First-principles data

DFT (r2SCAN) run on TaO(PO4) (Pnma) finished: conventional cell volume = 407.4 Å³, number of formula units Z = 4
hybrid DFT (HSE06) run on Cd₂Si₂As₃P (No. 5) finished: conventional cell volume = 372.0 Å³, number of formula units Z = 2
DFT (r2SCAN) run on ScNiSi (No. 189) finished: conventional cell volume = 131.4 Å³, number of formula units Z = 3
DFT (r2SCAN) run on Y3Ni6Cu2 (Im-3m) finished: conventional cell volume (44 atoms) = 672.8 Å³
DFT (PBEsol) run on SmGa2 (P6/mmm) finished: conventional cell volume (Z = 1) = 63.06 Å³, volume per atom = 21.02 Å³
DFT (PBE) run on InGaSeTe (No. 127) finished: conventional cell volume = 463.3 Å³, number of formula units Z = 4, volume per atom = 28.96 Å³
DFT (PBEsol) run on wurtzite CdO (P63mc) finished: conventional cell volume = 64.35 Å³, number of atoms in the cell = 4, volume per atom = 16.09 Å³
PET-OMat-S (machine-learned potential) run on HfTi₂Pt₄Sb₄ (No. 40) finished: conventional cell volume (44 atoms) = 979.6 Å³
DFT (r2SCAN) run on Ba₃CuGa₂ (No. 15) finished: conventional cell volume (Z = 4) = 799.7 Å³
DFT (PBE) run on cubic perovskite CdTiO3 (Pm-3m) finished: conventional cell volume (5 atoms) = 58.65 Å³, volume per atom = 11.73 Å³
DFT (PBEsol) run on Ba₂IrAgC (No. 123) finished: conventional cell volume = 127.9 Å³, number of atoms in the cell = 5
DFT (r2SCAN) run on InAlAsSb (Pm) finished: conventional cell volume = 230.2 Å³, number of formula units Z = 2